intermetallic AgAuBi6 [R-3, rhombohedral] by r2SCAN+rVV10 → volume per atom 29 Å3/atom
iron tetranitride [P-1, triclinic], -3% biaxial strain in the (001) plane by PBEsol+DMFT → max. long-lived d moment (PM state) 0.210 Bohr magnetons, maximum equal-time d-shell moment 1.325 Bohr magnetons, ratio of the quasiparticle effective mass to the band mass 1.371